crystal & symmetry & method & remark & result \\
\hline
trigonal PbBi4Te7 & P-3m1, no. 164 & GFN1-xTB (tight binding) & - & cell volume V 363.3 Å³; number of formula units Z 1 \\
hexagonal bismuth monoiodide & P6_3/mmc, no. 194 & r²SCAN+D3(BJ) & - & unit-cell volume 185.4 Å³; number of formula units Z 2 \\
antifluorite potassium telluride & - & rSCAN & - & volume of the conventional unit cell (Z = 4) 546.5 Å³ \\
orthorhombic TlBiO4 & Cmmm, no. 65 & r²SCAN+rVV10 & doubtful: the cells may differ in a second way, such as a distortion that only some of them made, so their differences needn't come from the stated change & unit cell volume 169.6 Å³; number of formula units Z 2 \\
monoclinic MgCdS2 & Cm, no. 8 & r2SCAN meta-GGA & - & cell volume V (8 atoms) 192.3 Å³ \\
rhombohedral Pb3ZnS2Te2 & R3m, no. 160 & r2SCAN meta-GGA & - & unit cell volume (hexagonal axes, 24 atoms) 856.5 Å³ \\
trigonal Sr2OTe & P3_121, no. 152 & HSE06 hybrid DFT & - & volume of the unit cell 374.9 Å³; number of atoms in the cell 12 \\
BaAg2O2 & I41/amd & vdW-DF-cx & - & unit-cell volume (Z = 4) 359.6 Å³; volume per atom 17.98 Å³ \\
titanium aluminum carbide 312 MAX phase & - & r2SCAN meta-GGA & - & unit cell volume (12 atoms) 152.0 Å³; volume per atom 12.67 Å³ \\
orthorhombic In5GaAs4Sb2 & Pmm2, no. 25 & DFT-LDA & - & cell volume V (12 atoms) 346.3 Å³ \\
Zr3Ti3Sn2Si & P-62m & PET-OMat-S (machine-learned potential) & - & unit-cell volume 180.0 Å³; number of formula units Z 1; volume per atom 20.00 Å³ \\
rhombohedral WRu & R-3m, no. 166 & r2SCAN meta-GGA & - & unit cell volume (hexagonal axes) 89.12 Å³; number of atoms in the cell 6 \\
hexagonal Hf5C2 & P6_3/mmc, no. 194 & r2SCAN meta-GGA & - & cell volume V 242.2 Å³; number of atoms in the cell 14 \\
tetragonal MgScHf & I4mm, no. 107 & MACE-MPA-0 (machine-learned potential) & - & volume of the conventional unit cell (6 atoms) 136.9 Å³ \\
orthorhombic Cr2NbVO8 & Pmmm, no. 47 & PET-OMat-S (machine-learned potential) & - & volume of the unit cell (12 atoms) 130.4 Å³ \\
Rb2PbCl6 & Fm-3m & r²SCAN+rVV10 & - & unit cell volume 1040 Å³; number of atoms in the cell 36 \\